Computed values

[r²SCAN+rVV10] TlNaKI3 [P21/m, #11]: calculated Eg (direct) = 3.08 eV, calculated band gap with SOC = 2.59 eV
[r²SCAN] GaAgCu [C2/m, #12]: ρ × λ (worst axis) = 12.8 ×10⁻¹⁶ Ω m²
[r²SCAN] IrRhLaSi2 [I-4m2, #119]: Fermi-level density of states g(EF) in the presence of SOC = 0.37 per eV per atom, cohesive energy including spin-orbit coupling = 6.09 eV atom⁻¹
[r²SCAN] Sn2AuPd3 [Pmc21, #26]: interband part of Im ε(ω) at a photon energy of 0.5 eV = 66, interband part of Im ε(ω) at a photon energy of 0.75 eV = 40, interband part of Im ε(ω) at a photon energy of 1 eV = 30, interband part of Im ε(ω) at a photon energy of 1.25 eV = 23, interband part of Im ε(ω) at a photon energy of 1.5 eV = 18, interband part of Im ε(ω) at a photon energy of 2 eV = 13